| Formula | Space group | System | Method | Calculated energy gap [eV] |
|---|---|---|---|---|
| tetragonal K3Ag2MgF9 | P4/mmm, tetragonal | - | HSE06 | 0.00 |
| tetragonal Y2ScGe2(100) surface | P4/mbm, tetragonal | 10.9 Å slab | PBEsol | 0.00 |